Computed values

* sodium scandium vanadium oxide (NaScV₂O₇) (space group C2): r2SCAN Bader volume averaged over Na sites 8.9 Å³, Bader volume averaged over Sc sites 8.6 Å³, Bader volume averaged over V sites 7.5 Å³, Bader volume averaged over O sites 16.7 Å³
* WFe₆Al₅ intermetallic (space group Cmmm): r2SCAN slope of ln(magnetic moment) vs. ln(volume) 6.01, B 120 GPa
* A15 Ta₃Au, (111)-plane biaxial strain: -3%: r2SCAN lattice parameter a 5.186 Å, density ρ 17.67 g/cm3, mean nearest-neighbour (NN) spacing 2.663 Å, distance from tantalum to the closest atom in its first coordination shell 2.595 Å, distance from tantalum to the furthest atom in its first coordination sphere 3.326 Å, out-of-plane strain normal to (111) 4.144 % [measured: unstrained Ta3Au (A15, Pm-3n): a = 5.224 Å]
* CdTe(110) on HgCdO₂(100): r2SCAN+rVV10 with HSE06 band edges VBM of CdTe relative to HgCdO₂ 1.32 eV, CBM of CdTe relative to HgCdO₂ 0.76 eV